Sc$_4$Ir$_2$CuZn (space group R$\bar{3}$m) / DFT (r2SCAN) / plasma frequency 4.87 eV / rms Fermi velocity 5.06 ×10⁵ m/s / resistivity times mean free path 11.0 ×10⁻¹⁶ Ω m² / lowest plasma frequency 4.86 eV / highest plasma frequency 4.88 eV / resistivity times mean free path along best axis 10.9 ×10⁻¹⁶ Ω m²
HfRhZn (space group Pnma) / DFT (r2SCAN) / net moment 0.00 μB/atom
BeIn$_7$V$_7$O$_{28}$(SO$_4$) (space group P1) / r2SCANh / calculated band gap 4.40 eV
Na$_8$TiO$_6$ (space group I$\bar{4}$) / hybrid DFT (HSE06) / calculated band gap 3.83 eV
ScVSb (space group Pnma) / DFT (r2SCAN) / states at Fermi level with spin-orbit coupling 0.50 per eV per atom
PtCu2Zn (space group I-4m2) / DFT (r2SCAN) / shear modulus 57.0 GPa / Young's modulus 155 GPa / Poisson ratio 0.36 / density 12.4 g/cm³ / hydrostatic bulk modulus 178 GPa / universal anisotropy index 0.97
Sr$_2$AuO$_2$Br (space group R$\bar{3}$m) / DFT (r2SCAN) / calculated smallest direct gap 2.924 eV
KSrPmCl$_6$ (space group P$\bar{3}$1c) / r2SCAN+rVV10 / energy of formation -2.65 eV/atom
Nb$_3$Rh$_2$Ir (space group P4/mmm) / DFT (r2SCAN) / shear modulus 89.8 GPa / Young's modulus 240 GPa / Poisson ratio 0.34 / density 11.9 g/cm³ / hydrostatic bulk modulus 248 GPa / universal anisotropy index 1.4
Bi12GeO20 (space group I23), interstitial Ge / r2SCAN with HSE06 band edges / transition level above valence band (+4/+2) 1.37 eV / transition level below conduction band (+4/+2) 2.26 eV / transition level above valence band (+2/0) 3.21 eV / transition level below conduction band (+2/0) 0.41 eV
KSrLaCl$_6$ (space group P$\bar{3}$1c) / r2SCAN+rVV10 / field gradient Vzz (K) 0.67 ×10²¹ V/m² / field gradient's asymmetry (K) 0.00 / quadrupole coupling size (K) 0.982 MHz / highest NQR line (K) 0.491 MHz / field gradient Vzz (Sr) 2.40 ×10²¹ V/m² / field gradient's asymmetry (Sr) 0.00
tetragonal BiOF(001)/C-type Lu$_2$O$_3$(100) / r2SCAN+rVV10 / work of separation 1.01 J/m² / shortest distance across 2.14 Å / interface dipole -0.30 eV